Computed values

Formula  Space group  Case  Theory  Remark  Result
HgCdS2  P3m1  holes  HSE06 + SOC  -  max. power factor/τ (T = 300 K) 7.9 ×10¹⁰ W/(m K² s); max. power factor/τ (T = 600 K) 27 ×10¹⁰ W/(m K² s); max. power factor/τ (T = 900 K) 49 ×10¹⁰ W/(m K² s)
Cu₂ZnSiSe₃S  Cm  n-type conduction  r²SCAN + SOC  -  peak τ-scaled power factor σS²/τ at room temperature under the constraint abs(S) ≥ 100 μV K⁻¹ 1.6 ×10¹⁰ W/(m K² s); peak τ-scaled power factor σS²/τ at 600 K under the constraint abs(S) ≥ 100 μV K⁻¹ 5.4 ×10¹⁰ W/(m K² s)
RbMo₃Se₃  P6₃/m  p-type carriers  r²SCAN + SOC  The undoped crystal's own electrons and holes change the coefficient by 10 μV/K or more up to 10²⁰ per cm³ at 300 K, up to 10²⁰ at 600 K and up to 10²⁰ at 900 K, and the second set's often at heavier doping and lower temperature too. Those values, of which some even have their sign reversed, hang on the gap, and on giving electrons and holes the same relaxation time. r2SCAN can close a real gap. HSE06 gives these bands no gap  max. power factor/τ (T = 600 K) 0.74 ×10¹⁰ W/(m K² s); max. power factor/τ (T = 900 K) 0.038 ×10¹⁰ W/(m K² s)
orthorhombic PdS₂  -  n-type conduction  r²SCAN + SOC  The undoped crystal's own electrons and holes change the coefficient by 10 μV/K or more up to 10¹⁹ per cm³ at 300 K, up to 10²⁰ at 600 K and up to 10²⁰ at 900 K, and the second set's often at heavier doping and lower temperature too. Those values hang on the gap, and on giving electrons and holes the same relaxation time. r2SCAN usually makes a gap too narrow. HSE06 gives these bands a gap of 0.86 eV  peak τ-scaled power factor σS²/τ at room temperature under the constraint abs(S) ≥ 100 μV K⁻¹ 15 ×10¹⁰ W/(m K² s)
AgNbTeO₆  P-31c  p-type carriers  HSE06 + SOC  -  max. power factor/τ (T = 300 K) 15 ×10¹⁰ W/(m K² s); max. power factor/τ (T = 600 K) 26 ×10¹⁰ W/(m K² s); max. power factor/τ (T = 900 K) 28 ×10¹⁰ W/(m K² s)
Ga2GeTe  I-42d  holes  r²SCAN + SOC  The undoped crystal's own electrons and holes change the coefficient by 10 μV/K or more up to 10¹⁸ per cm³ at 900 K, and the second set's often at heavier doping and lower temperature too. Those values hang on the gap, and on giving electrons and holes the same relaxation time. r2SCAN usually makes a gap too narrow. HSE06 gives these bands a gap of 1.00 eV  max. power factor/τ (T = 300 K) 6.7 ×10¹⁰ W/(m K² s); max. power factor/τ (T = 600 K) 24 ×10¹⁰ W/(m K² s); max. power factor/τ (T = 900 K) 49 ×10¹⁰ W/(m K² s)
TiRuIrGa  F-43m  p-type carriers  HSE06 + SOC  -  peak τ-scaled power factor σS²/τ at room temperature under the constraint abs(S) ≥ 100 μV K⁻¹ 4.8 ×10¹⁰ W/(m K² s)
cubic SrTiO₃  -  p-type carriers  HSE06 + SOC  -  max. power factor/τ (T = 300 K) 32 ×10¹⁰ W/(m K² s); max. power factor/τ (T = 600 K) 68 ×10¹⁰ W/(m K² s); max. power factor/τ (T = 900 K) 94 ×10¹⁰ W/(m K² s)
Rb2PdI2Br4  I4/mmm  holes  HSE06 + SOC  -  peak τ-scaled power factor σS²/τ at room temperature under the constraint abs(S) ≥ 100 μV K⁻¹ 9.1 ×10¹⁰ W/(m K² s)
BeSiAsP  I2₁2₁2₁  n-type conduction  HSE06 + SOC  -  max. power factor/τ (T = 300 K) 6.2 ×10¹⁰ W/(m K² s); max. power factor/τ (T = 600 K) 23 ×10¹⁰ W/(m K² s); max. power factor/τ (T = 900 K) 47 ×10¹⁰ W/(m K² s)
UO2F2  R-3m  holes  HSE06 + SOC  -  max. power factor/τ (T = 300 K) 7.6 ×10¹⁰ W/(m K² s); max. power factor/τ (T = 600 K) 18 ×10¹⁰ W/(m K² s); max. power factor/τ (T = 900 K) 24 ×10¹⁰ W/(m K² s)
ZnInAsTe  R3m  p-type carriers  HSE06 + SOC  -  max. power factor/τ (T = 300 K) 5.5 ×10¹⁰ W/(m K² s); max. power factor/τ (T = 600 K) 17 ×10¹⁰ W/(m K² s); max. power factor/τ (T = 900 K) 36 ×10¹⁰ W/(m K² s)
RhSiTe  P21/c  electrons  r²SCAN + SOC  The undoped crystal's own electrons and holes change the coefficient by 10 μV/K or more up to 10¹⁸ per cm³ at 600 K and up to 10¹⁹ at 900 K, and the second set's often at heavier doping and lower temperature too. Those values, of which some even have their sign reversed, hang on the gap, and on giving electrons and holes the same relaxation time. r2SCAN usually makes a gap too narrow. HSE06 gives these bands a gap of 0.95 eV  peak τ-scaled power factor σS²/τ at room temperature under the constraint abs(S) ≥ 100 μV K⁻¹ 16 ×10¹⁰ W/(m K² s)
marcasite-type OsTe₂  -  n-type conduction  r²SCAN + SOC  The undoped crystal's own electrons and holes change the coefficient by 10 μV/K or more up to 10¹⁹ per cm³ at 900 K, and the second set's often at heavier doping and lower temperature too. Those values hang on the gap, and on giving electrons and holes the same relaxation time. r2SCAN usually makes a gap too narrow. HSE06 gives these bands a gap of 1.07 eV  peak τ-scaled power factor σS²/τ at room temperature under the constraint abs(S) ≥ 100 μV K⁻¹ 5.4 ×10¹⁰ W/(m K² s)
Ba₃Si₄  P4₂/mnm  n-type conduction  r²SCAN + SOC  The undoped crystal's own electrons and holes change the coefficient by 10 μV/K or more up to 10¹⁹ per cm³ at 300 K, up to 10²⁰ at 600 K and up to 10²⁰ at 900 K, and the second set's often at heavier doping and lower temperature too. Those values hang on the gap, and on giving electrons and holes the same relaxation time. r2SCAN usually makes a gap too narrow. HSE06 gives these bands a gap of 0.33 eV  peak τ-scaled power factor σS²/τ at room temperature under the constraint abs(S) ≥ 100 μV K⁻¹ 3.4 ×10¹⁰ W/(m K² s)
MgSnAsP  I2₁2₁2₁  n-type conduction  r²SCAN + SOC  -  max. power factor/τ (T = 300 K) 20 ×10¹⁰ W/(m K² s); max. power factor/τ (T = 600 K) 56 ×10¹⁰ W/(m K² s); max. power factor/τ (T = 900 K) 85 ×10¹⁰ W/(m K² s)
BiTe₂  C2/m  n-type conduction  r²SCAN + SOC  The undoped crystal's own electrons and holes change the coefficient by 10 μV/K or more up to 10¹⁸ per cm³ at 300 K, up to 10¹⁹ at 600 K and up to 10²⁰ at 900 K, and the second set's often at heavier doping and lower temperature too. Those values, of which some even have their sign reversed, hang on the gap, and on giving electrons and holes the same relaxation time. r2SCAN usually makes a gap too narrow. HSE06 gives these bands a gap of 0.15 eV  max. power factor/τ (T = 300 K) 5.8 ×10¹⁰ W/(m K² s); max. power factor/τ (T = 600 K) 17 ×10¹⁰ W/(m K² s); max. power factor/τ (T = 900 K) 24 ×10¹⁰ W/(m K² s)
InGeO₃  P-31m  p-type carriers  HSE06 + SOC  -  peak τ-scaled power factor σS²/τ at room temperature under the constraint abs(S) ≥ 100 μV K⁻¹ 12 ×10¹⁰ W/(m K² s)
Ca3ZnON2  P4/mmm  electrons  r²SCAN + SOC  The undoped crystal's own electrons and holes change the coefficient by 10 μV/K or more up to 10¹⁹ per cm³ at 900 K, and the second set's often at heavier doping and lower temperature too. Those values hang on the gap, and on giving electrons and holes the same relaxation time. r2SCAN usually makes a gap too narrow. HSE06 gives these bands a gap of 1.47 eV  max. power factor/τ (T = 300 K) 12 ×10¹⁰ W/(m K² s); max. power factor/τ (T = 600 K) 28 ×10¹⁰ W/(m K² s); max. power factor/τ (T = 900 K) 42 ×10¹⁰ W/(m K² s)
MgHgSe₂  P3m1  p-type carriers  r²SCAN + SOC  The undoped crystal's own electrons and holes change the coefficient by 10 μV/K or more up to 10¹⁸ per cm³ at 600 K and up to 10¹⁹ at 900 K, and the second set's often at heavier doping and lower temperature too. Those values, of which some even have their sign reversed, hang on the gap, and on giving electrons and holes the same relaxation time. r2SCAN usually makes a gap too narrow. HSE06 gives these bands a gap of 1.03 eV  peak τ-scaled power factor σS²/τ at room temperature under the constraint abs(S) ≥ 100 μV K⁻¹ 6.8 ×10¹⁰ W/(m K² s)
AuTeI  P2₁/c  n-type conduction  r²SCAN + SOC  The undoped crystal's own electrons and holes change the coefficient by 10 μV/K or more up to 10¹⁹ per cm³ at 900 K, and the second set's often at heavier doping and lower temperature too. Those values hang on the gap, and on giving electrons and holes the same relaxation time. r2SCAN usually makes a gap too narrow. HSE06 gives these bands a gap of 1.15 eV  max. power factor/τ (T = 300 K) 20 ×10¹⁰ W/(m K² s); max. power factor/τ (T = 600 K) 29 ×10¹⁰ W/(m K² s); max. power factor/τ (T = 900 K) 32 ×10¹⁰ W/(m K² s)
IrBi₂  P2₁/c  p-type carriers  r²SCAN + SOC  The undoped crystal's own electrons and holes change the coefficient by 10 μV/K or more up to 10²⁰ per cm³ at 300 K, up to 10²⁰ at 600 K and up to 10²¹ at 900 K, and the second set's often at heavier doping and lower temperature too. Those values, of which some even have their sign reversed, hang on the overlap, and on giving electrons and holes the same relaxation time. HSE06 gives these bands a gap of 0.07 eV  max. power factor/τ (T = 300 K) 19 ×10¹⁰ W/(m K² s); max. power factor/τ (T = 600 K) 45 ×10¹⁰ W/(m K² s); max. power factor/τ (T = 900 K) 56 ×10¹⁰ W/(m K² s)
Bi₄Ta₂O₁₁  P-1  p-type carriers  r²SCAN + SOC  The holes are so heavy that they may hop rather than move in bands, which the calculation assumes  max. power factor/τ (T = 300 K) 7.7 ×10¹⁰ W/(m K² s); max. power factor/τ (T = 600 K) 10 ×10¹⁰ W/(m K² s); max. power factor/τ (T = 900 K) 11 ×10¹⁰ W/(m K² s)
LaZnSn  P63/mmc  holes  r²SCAN + SOC  The undoped crystal's own electrons and holes change the coefficient by 10 μV/K or more up to 10²⁰ per cm³ at 300 K, up to 10²¹ at 600 K and up to 10²¹ at 900 K, and the second set's often at heavier doping and lower temperature too. Those values, of which some even have their sign reversed, hang on the overlap, and on giving electrons and holes the same relaxation time. r2SCAN can close a real gap. HSE06 gives these bands no gap  max. power factor/τ (T = 300 K) 0.48 ×10¹⁰ W/(m K² s); max. power factor/τ (T = 600 K) 0.75 ×10¹⁰ W/(m K² s)